Compound	Symmetry	Theory	Result
BC2Fe3Sc6Zn3	C2/m	DFT-PBEsol	cell volume (Z = 2) 447.9 Å³; volume per atom 14.93 Å³
CaZrFe4	F-43m	DFT-PBEsol	conventional cell volume 343.5 Å³; number of formula units Z 4; volume per atom 14.31 Å³
Hf5NSi3	P63/mcm	DFT-PBEsol	volume of the conventional unit cell (Z = 2) 286.0 Å³
SnTe	R-3	r2SCAN+rVV10	unit cell volume (hexagonal axes) 1604 Å³; number of formula units Z 18
NaCd2InS4	Cm	MS0	volume of the conventional unit cell (Z = 2) 418.1 Å³
H3PdZr	Cmcm	DFT-r2SCAN	unit cell volume 181.0 Å³; number of formula units Z 4
strontium magnesium fluoride	R-3m	PET-MAD-S 1.6 (machine-learned potential)	volume of the unit cell (hexagonal axes) 234.2 Å³; number of atoms in the cell 18
As4O2SSe3	P1	HSE06+D3(BJ)	cell volume V (10 atoms) 205.2 Å³
VMnFeGa	P4222	SevenNet-0 (machine-learned potential)	unit cell volume (Z = 4) 190.5 Å³; volume per atom 11.90 Å³
aluminum arsenate	F-43m	PBEsol+U	volume of the conventional unit cell (24 atoms) 482.1 Å³
CsCl-type AlRu	-	DFT-PBE	unit cell volume 27.06 Å³; number of formula units Z 1
LaNiRuAl2	P4/nmm	DFT-PBEsol	volume of the conventional unit cell (Z = 2) 179.3 Å³; volume per atom 17.93 Å³
AlIn2PSb2	Cm	DFT-HSE06	unit-cell volume 355.7 Å³; number of atoms in the cell 12
Li2Ni(CO3)2·4H2O	P21/c	r2SCAN+U+rVV10	volume of the conventional unit cell (Z = 2) 368.0 Å³; volume per atom 8.000 Å³
Ge2Sc2Se5	P-3m1	r2SCAN+rVV10	unit-cell volume (Z = 1) 210.5 Å³
Cl3I3K2Mn	Fmm2	N12	unit cell volume (36 atoms) 1192 Å³; volume per atom 33.12 Å³
AgAu3Cu4Pt6	P1	DFT-r2SCAN	unit cell volume (14 atoms) 208.3 Å³
Cr4GaAlC2	P-6m2	DFT (LDA)	cell volume 83.83 Å³; number of atoms in the cell 8; volume per atom 10.48 Å³
gamma-titanium aluminide	-	rev-vdW-DF2	cell volume 32.00 Å³; number of formula units Z 1; volume per atom 16.00 Å³
Al4CuEu	Cmcm	PBE+U	unit-cell volume 450.5 Å³; number of atoms in the cell 24
F6MnNi	R-3	r2SCAN+U	unit cell volume (hexagonal axes) 275.3 Å³; number of formula units Z 3
CuMgMo3Na3O12	Ia-3	DFT-r2SCAN	conventional cell volume 2066 Å³; number of formula units Z 8; volume per atom 12.91 Å³
GaNTh3	Pm-3m	DFT-r2SCAN	conventional cell volume (Z = 1) 120.5 Å³
ZnGaON	Pca21	r2SCAN+rVV10	cell volume 184.2 Å³; number of atoms in the cell 16
MgScPtSi	P63mc	MACE-MPA-0 (machine-learned potential)	volume of the unit cell 139.7 Å³; number of atoms in the cell 8
C3Cr4Nb2	Amm2	DFT-r2SCAN	unit cell volume 221.6 Å³; number of atoms in the cell 18; volume per atom 12.31 Å³
Mn5O8	C2/m	r2SCAN+U	unit cell volume 310.2 Å³; number of atoms in the cell 26
CaGa10Ru4Sr	C2/m	r2SCAN+D3(BJ)-ATM	unit cell volume 574.2 Å³; number of atoms in the cell 32
Sn2SiGe3N8	Pm	DFT-PBEsol	unit-cell volume 186.9 Å³; number of atoms in the cell 14
Au5Cr2Ir	I4/mmm	DFT-r2SCAN	unit cell volume 261.1 Å³; number of formula units Z 2
AlInY	P63/mmc	MACE-MPA-0 (machine-learned potential)	cell volume V 141.7 Å³; number of formula units Z 2
Al2CdS2Se2	C2	DFT-PBEsol	volume of the unit cell 331.1 Å³; number of formula units Z 2